Ti5TaNb2 [Cm, no. 8] by r2SCAN meta-GGA → resistivity times mean free path along worst axis 10.1 ×10⁻¹⁶ Ω m²
Mg2NiRhGe2 [Ibam, no. 72] by r2SCAN meta-GGA → resistivity times mean free path along worst axis 16.9 ×10⁻¹⁶ Ω m²
Li2O [Fm-3m] by AFQMC on cohesion (against r2SCAN) → correction by AFQMC to the cohesive energy 0.05 eV per atom
YScFe4 [F-43m, no. 216] by r2SCAN+SOC → orbital moments (spins along a, Y) -0.005 μB, orbital moments (spins along a, Sc) -0.003 μB, orbital moments (spins along a, Fe) 0.037 μB
Ca2Cu6P5 [I4/mmm] by r2SCAN meta-GGA → states at the Fermi level 0.17 per eV per atom
Si2N2O [Cmc21], O on N's site next to O on N's site by PBE0 (remark: the host may rearrange around O_N–O_N(0); the host may rearrange around O_N–O_N(-1)) → transition level above valence band (0/-1) 5.57 eV
LaZnHfAs3 [P21/m, no. 11], neutral Zn_As defect (next to 1 Hf, 2 La and 3 Zn), 24-atom cell, from the pure elements by OFR2 (remark: doubtful: it includes the strain energy of another functional's geometry) → formation energy 2.31 eV
YTi2Si2 [I4/mmm] by r2SCAN meta-GGA → field gradient Vzz (Y) -6.40 ×10²¹ V/m², field gradient's asymmetry (Y) 0.11, field gradient Vzz (Ti) -0.25 ×10²¹ V/m², field gradient's asymmetry (Ti) 0.59, quadrupole coupling size (Ti) 1.52 MHz, highest NQR line (Ti) 0.315 MHz
Bi2ZnCoO6 [R3, no. 146] by r2SCAN+U → vibrational free energy (50 K) 56 meV/atom, vibrational free energy (100 K) 54 meV/atom, vibrational free energy (200 K) 42 meV/atom, vibrational free energy (298 K) 23 meV/atom, vibrational free energy (600 K) -75 meV/atom, vibrational free energy (1000 K) -262 meV/atom
PdAuSe2 [R-3m] by r2SCAN meta-GGA → interband ε2 (3 eV) 8.2, interband ε2 (5 eV) 7.1
AgCu5 [P4/mmm, no. 123], at 5 GPa by EAM (force field) → lowest optical phonon at the zone centre (negative if imaginary) 84.35 cm⁻¹
MgSc4Al6O16 [P2/c, no. 13] by HSE06 hybrid DFT → computed least direct gap 6.06 eV
Cu2Zn3SiS6 [P31m] by HSE06 hybrid DFT → formation energy -0.77 eV/atom
LaSiBO5 [P31], Al on Si's site by HSE06 hybrid DFT (remark: further charges may be stable) → transition level above valence band (+1/0) 0.46 eV, transition level below conduction band (+1/0) 6.72 eV, transition level above valence band (0/-1) 0.67 eV, transition level below conduction band (0/-1) 6.51 eV
MnPtAl [P63/mmc, no. 194] by r2SCAN+SOC → spin magnetisation 1.04 T
Cs2RbLaCl6 [C2/m, no. 12] by HSE06 hybrid DFT → computed least direct gap 6.59 eV, computed band gap with spin-orbit coupling 6.42 eV
AgPtF5 [C2/c, no. 15], p-type transport by r2SCAN+SOC (remark: The undoped crystal's own electrons and holes change the coefficient by 10 μV/K or more up to 10²⁰ per cm³ at 600 K and up to 10²¹ at 900 K, and the second set's often at heavier doping and lower temperature too. Those values, of which some even have their sign reversed, hang on the gap, and on giving electrons and holes the same relaxation time. r2SCAN usually makes a gap too narrow. HSE06 gives these bands a gap of 1.82 eV; The holes are so heavy that they may hop rather than move in bands, which the calculation assumes) → highest power factor over relaxation time (300 K) 7.2 ×10¹⁰ W/(m K² s), highest power factor over relaxation time (600 K) 6.5 ×10¹⁰ W/(m K² s), highest power factor over relaxation time (900 K) 3.8 ×10¹⁰ W/(m K² s)
Sr2PdPt [R3m, no. 160] by r2SCAN+D3(BJ) → formation energy -0.57 eV/atom
TaFeSi [Pnma, no. 62] by r2SCAN meta-GGA → highest phonon frequency 440 cm-1, mean phonon frequency 244 cm-1, Debye temperature of the mean phonon frequency 468 K, widest phonon gap 96 cm-1, zero point energy 45.3 meV/atom, isochoric specific heat at 298 K 0.247 J/(g K)
ZrRu2Si [Fm-3m, no. 225], at 6 GPa by r2SCAN meta-GGA → lattice constant a 6.131 Å, density 9.264 g/cm³, mean distance to the nearest neighbour 2.655 Å, shortest distance from Ru to its first shell of neighbours 2.655 Å, longest distance from Ru to its first shell of neighbours 2.655 Å, change in volume -2.366 %
AgZnPS4 [I-4, no. 82] by r2SCAN meta-GGA → electron effective mass 2.10 m_e
ScHf2ZrP4 [P2/m] by r2SCAN meta-GGA → states at Fermi level with spin-orbit coupling 0.38 per eV per atom, cohesive energy with spin-orbit coupling 5.91 eV/atom
InAsSe [Pnma, no. 62], at 600 K by r2SCAN+rVV10 → cubic forces at classical thermal displacements percent of harmonic 25, four phonon percent of heat carrying phonons scattering 18, tunnelling percent of conductivity 4
LaFe2C2 [Fddd, no. 70] by r2SCAN meta-GGA → magnetic moment 0.00 μB/atom
Ba2MgIn3 [Cm, no. 8] by PET-MAD-S 1.6 (machine-learned potential) → lowest optical phonon at the zone centre (negative if imaginary) 57.93 cm⁻¹
rubidium vanadyl phosphate [P212121, no. 19], at 300 K by r2SCAN+U → lattice thermal conductivity (b) 1.1 W/(m K), lattice thermal conductivity (c) 1.1 W/(m K)
RbKLi2Te2 [P4mm, no. 99] by r2SCAN+rVV10 → formation energy -1.25 eV/atom
CsIn3F10 [Pmma, no. 51] by r2SCAN meta-GGA → highest mode slope 6.2 cm-1/GPa, highest mode Gruneisen parameter 0.47, least Gruneisen parameter of modes from 50 cm-1 -1.7, bulk modulus 44 GPa
CoMoF6(0001) surface [R-3, no. 148], terminated by 3 F, with Mo beneath, from the bulk band edges by r2SCAN+U → surface ionization energy 7.77 eV
crystalline Ni3Cd on an a-HfO2 substrate, interfacial oxygen 2 nm⁻² by r2SCAN meta-GGA (remark: a learned potential made the glass) → work function of the parted electrode 4.820 eV, unrelaxed work of separation 1.983 J/m²
ScNpO3 [Pnma] by r2SCAN meta-GGA → electron density of states mass 8.9 m_e, effective density of conduction states at 300 K 6.6e+20 per cm³, distance to the next conduction band of its spin 0.00 eV, hole mass 29 m_e, hole density of states mass 23 m_e, effective density of valence states at 300 K 2.8e+21 per cm³
S2As2O9 [P21/c], at 1.5 GPa by HSE12 → computed band gap 6.45 eV